the Co-Sn compound CoSn4 in Ccce was studied in r2SCAN, where its states at the Fermi level per eV per atom of its element (Co 3d) equals 0.61, its states at the Fermi level per eV per atom of its element (Sn 5s) equals 0.074 and its states at the Fermi level per eV per atom of its element (Sn 5p) equals 0.24. the La-Pt-Ag compound La5PtAg4 in P4/mmm was studied in r2SCAN, where its states at the Fermi level per eV per atom of its element (La 5d) equals 1.10, its states at the Fermi level per eV per atom of its element (La 4f) equals 0.13, its states at the Fermi level per eV per atom of its element (Pt 5d) equals 0.24 and its states at the Fermi level per eV per atom of its element (Ag 4d) equals 0.072. Mn3Ru in Immm was studied in r2SCAN, where its states at the Fermi level per eV per atom of its element (Mn 3d) equals 0.32 and its states at the Fermi level per eV per atom of its element (Ru 4d) equals 0.48. the Ta-Rh-Cu compound Ta3Rh4Cu in Pmma was studied in r2SCAN, where its states at the Fermi level per eV per atom of its element (Ta 5d) equals 0.78, its states at the Fermi level per eV per atom of its element (Rh 4d) equals 0.40 and its states at the Fermi level per eV per atom of its element (Cu 3d) equals 0.13. NiGa4Al in I4/mcm was studied in r2SCAN, where its states at the Fermi level per eV per atom of its element (Ni 3d) equals 0.19, its states at the Fermi level per eV per atom of its element (Ga 4s) equals 0.058, its states at the Fermi level per eV per atom of its element (Ga 4p) equals 0.11 and its states at the Fermi level per eV per atom of its element (Al 3p) equals 0.10. Within r2SCAN, Mg2Pd3In5 in Cmc21 is found to have a states at the Fermi level per eV per atom of its element (Pd 4d) of 0.17, a states at the Fermi level per eV per atom of its element (In 5s) of 0.11 and a states at the Fermi level per eV per atom of its element (In 5p) of 0.40. Within r2SCAN, the Ba-Mg-Zn-Sn compound Ba2MgZn4Sn3 in P-4m2 is found to have a states at the Fermi level per eV per atom of its element (Ba 5d) of 0.48, a states at the Fermi level per eV per atom of its element (Zn 3d) of 0.008, a states at the Fermi level per eV per atom of its element (Sn 5s) of 0.023 and a states at the Fermi level per eV per atom of its element (Sn 5p) of 0.35. the thallium silver cadmium fluoride TlAgCd2F8 in Pmmm was studied in r2SCAN, where its states at the Fermi level per eV per atom of its element (Tl 6s) equals 0.048, its states at the Fermi level per eV per atom of its element (Tl 6p) equals 0.001, its states at the Fermi level per eV per atom of its element (Ag 4d) equals 0.94, its states at the Fermi level per eV per atom of its element (Cd 4d) equals 0.001 and its states at the Fermi level per eV per atom of its element (F 2p) equals 0.036. Within r2SCAN, the lanthanum iridium germanide La4IrGe in P21/m is found to have a states at the Fermi level per eV per atom of its element (La 5d) of 0.90, a states at the Fermi level per eV per atom of its element (La 4f) of 0.094, a states at the Fermi level per eV per atom of its element (Ir 5d) of 0.22, a states at the Fermi level per eV per atom of its element (Ge 4s) of 0.018 and a states at the Fermi level per eV per atom of its element (Ge 4p) of 0.28. Within r2SCAN, the Ag-Zn-Ga compound Ag2Zn2Ga5 in P-1 is found to have a states at the Fermi level per eV per atom of its element (Ag 4d) of 0.059, a states at the Fermi level per eV per atom of its element (Zn 3d) of 0.008, a states at the Fermi level per eV per atom of its element (Ga 4s) of 0.076 and a states at the Fermi level per eV per atom of its element (Ga 4p) of 0.29. the palladium copper antimonide Pd9Cu2Sb in P4/mmm was studied in r2SCAN, where its states at the Fermi level per eV per atom of its element (Pd 4d) equals 0.89, its states at the Fermi level per eV per atom of its element (Cu 3d) equals 0.16, its states at the Fermi level per eV per atom of its element (Sb 5s) equals 0.037 and its states at the Fermi level per eV per atom of its element (Sb 5p) equals 0.30. Within r2SCAN+rVV10, CaYRh in I4mm is found to have a states at the Fermi level per eV per atom of its element (Ca 3d) of 0.27, a states at the Fermi level per eV per atom of its element (Y 4d) of 0.51 and a states at the Fermi level per eV per atom of its element (Rh 4d) of 0.31. Within r2SCAN, the Ba-Mg-In compound BaMg9In3 in C2/m is found to have a states at the Fermi level per eV per atom of its element (Ba 5d) of 0.71, a states at the Fermi level per eV per atom of its element (In 5s) of 0.068 and a states at the Fermi level per eV per atom of its element (In 5p) of 0.38. Within r2SCAN+rVV10, La4RhSe2S in P2/m is found to have a states at the Fermi level per eV per atom of its element (La 5d) of 1.00, a states at the Fermi level per eV per atom of its element (La 4f) of 0.10, a states at the Fermi level per eV per atom of its element (Rh 4d) of 0.30, a states at the Fermi level per eV per atom of its element (Se 4p) of 0.064 and a states at the Fermi level per eV per atom of its element (S 3p) of 0.056. Within r2SCAN, the Sc-Fe-Rh compound Sc2FeRh5 in Pbam is found to have a states at the Fermi level per eV per atom of its element (Sc 3d) of 0.33, a states at the Fermi level per eV per atom of its element (Fe 3d) of 0.41 and a states at the Fermi level per eV per atom of its element (Rh 4d) of 0.73. Pt5GeSb in P4/mmm was studied in r2SCAN, where its states at the Fermi level per eV per atom of its element (Pt 5d) equals 0.47, its states at the Fermi level per eV per atom of its element (Ge 4s) equals 0.19, its states at the Fermi level per eV per atom of its element (Ge 4p) equals 0.47, its states at the Fermi level per eV per atom of its element (Sb 5s) equals 0.16 and its states at the Fermi level per eV per atom of its element (Sb 5p) equals 0.13. Within r2SCAN, Hf4Mn7Ge6 in Im-3m is found to have a states at the Fermi level per eV per atom of its element (Hf 5d) of 0.61, a states at the Fermi level per eV per atom of its element (Mn 3d) of 0.65, a states at the Fermi level per eV per atom of its element (Ge 4s) of 0.021 and a states at the Fermi level per eV per atom of its element (Ge 4p) of 0.15. Within r2SCAN, the Rh-Zn compound Rh7Zn in Fm-3m is found to have a states at the Fermi level per eV per atom of its element (Rh 4d) of 1.08 and a states at the Fermi level per eV per atom of its element (Zn 3d) of 0.016. Within r2SCAN, the Ca-Y-Ga compound Ca2YGa6 in P6/mmm is found to have a states at the Fermi level per eV per atom of its element (Ca 3d) of 0.29, a states at the Fermi level per eV per atom of its element (Y 4d) of 0.69, a states at the Fermi level per eV per atom of its element (Ga 4s) of 0.005 and a states at the Fermi level per eV per atom of its element (Ga 4p) of 0.26. the Ca-Pt-Cu-Ga compound CaPtCuGa2 in P4/nmm was studied in r2SCAN, where its states at the Fermi level per eV per atom of its element (Ca 3d) equals 0.40, its states at the Fermi level per eV per atom of its element (Pt 5d) equals 0.24, its states at the Fermi level per eV per atom of its element (Cu 3d) equals 0.099, its states at the Fermi level per eV per atom of its element (Ga 4s) equals 0.064 and its states at the Fermi level per eV per atom of its element (Ga 4p) equals 0.49. Within r2SCAN, the lanthanum niobium nitride LaNb2N4 in Cmcm is found to have a states at the Fermi level per eV per atom of its element (La 5d) of 0.040, a states at the Fermi level per eV per atom of its element (La 4f) of 0.061, a states at the Fermi level per eV per atom of its element (Nb 4d) of 0.45 and a states at the Fermi level per eV per atom of its element (N 2p) of 0.080. the Na-Pb-Bi compound NaPbBi in Cmc21 was studied in r2SCAN+rVV10, where its states at the Fermi level per eV per atom of its element (Pb 6s) equals 0.048, its states at the Fermi level per eV per atom of its element (Pb 6p) equals 0.22, its states at the Fermi level per eV per atom of its element (Bi 6s) equals 0.031 and its states at the Fermi level per eV per atom of its element (Bi 6p) equals 0.21. Within r2SCAN, the Pd-Au-Zn compound PdAu2Zn in I4/mmm is found to have a states at the Fermi level per eV per atom of its element (Pd 4d) of 0.18, a states at the Fermi level per eV per atom of its element (Au 5d) of 0.076 and a states at the Fermi level per eV per atom of its element (Zn 3d) of 0.006. the La-Ag-Zn-Ga compound La2Ag3Zn4Ga in P-4m2 was studied in r2SCAN, where its states at the Fermi level per eV per atom of its element (La 5d) equals 1.48, its states at the Fermi level per eV per atom of its element (La 4f) equals 0.13, its states at the Fermi level per eV per atom of its element (Ag 4d) equals 0.059, its states at the Fermi level per eV per atom of its element (Zn 3d) equals 0.010, its states at the Fermi level per eV per atom of its element (Ga 4s) equals 0.038 and its states at the Fermi level per eV per atom of its element (Ga 4p) equals 0.60. the lanthanum bismuth nitride La4Bi2N in P21/m was studied in r2SCAN+rVV10, where its states at the Fermi level per eV per atom of its element (La 5d) equals 0.84, its states at the Fermi level per eV per atom of its element (La 4f) equals 0.070, its states at the Fermi level per eV per atom of its element (Bi 6s) equals 0.007, its states at the Fermi level per eV per atom of its element (Bi 6p) equals 0.062 and its states at the Fermi level per eV per atom of its element (N 2p) equals 0.055. Within r2SCAN+U, the silver manganese chloride Ag2MnCl6 in P21/c is found to have a states at the Fermi level per eV per atom of its element (Ag 4d) of 0.54, a states at the Fermi level per eV per atom of its element (Mn 3d) of 0.20 and a states at the Fermi level per eV per atom of its element (Cl 3p) of 0.31. Within r2SCAN, the lanthanum ruthenium tin boride LaRu2Sn2B in P4/mmm is found to have a states at the Fermi level per eV per atom of its element (La 5d) of 0.70, a states at the Fermi level per eV per atom of its element (La 4f) of 0.086, a states at the Fermi level per eV per atom of its element (Ru 4d) of 0.41, a states at the Fermi level per eV per atom of its element (Sn 5s) of 0.014, a states at the Fermi level per eV per atom of its element (Sn 5p) of 0.21 and a states at the Fermi level per eV per atom of its element (B 2p) of 0.073. Within r2SCAN, Ba4GeBi in C2/c is found to have a states at the Fermi level per eV per atom of its element (Ba 5d) of 0.48, a states at the Fermi level per eV per atom of its element (Ge 4s) of 0.009, a states at the Fermi level per eV per atom of its element (Ge 4p) of 0.28, a states at the Fermi level per eV per atom of its element (Bi 6s) of 0.017 and a states at the Fermi level per eV per atom of its element (Bi 6p) of 0.071. the uranium copper antimonide U2CuSb4 in P-4m2 was studied in r2SCAN, where its states at the Fermi level per eV per atom of its element (U 6d) equals 0.26, its states at the Fermi level per eV per atom of its element (U 5f) equals 1.10, its states at the Fermi level per eV per atom of its element (Cu 3d) equals 0.10, its states at the Fermi level per eV per atom of its element (Sb 5s) equals 0.016 and its states at the Fermi level per eV per atom of its element (Sb 5p) equals 0.24. the Ti-V-Mo compound TiV8Mo3 in P3m1 was studied in r2SCAN, where its states at the Fermi level per eV per atom of its element (Ti 3d) equals 0.28, its states at the Fermi level per eV per atom of its element (V 3d) equals 0.58 and its states at the Fermi level per eV per atom of its element (Mo 4d) equals 0.29. Mn7GeN2 in P4/mmm was studied in r2SCAN, where its states at the Fermi level per eV per atom of its element (Mn 3d) equals 0.55, its states at the Fermi level per eV per atom of its element (Ge 4s) equals 0.019, its states at the Fermi level per eV per atom of its element (Ge 4p) equals 0.30 and its states at the Fermi level per eV per atom of its element (N 2p) equals 0.086. Within r2SCAN, YRu2IrC in P4/mmm is found to have a states at the Fermi level per eV per atom of its element (Y 4d) of 0.047, a states at the Fermi level per eV per atom of its element (Ru 4d) of 0.57, a states at the Fermi level per eV per atom of its element (Ir 5d) of 0.32 and a states at the Fermi level per eV per atom of its element (C 2p) of 0.021.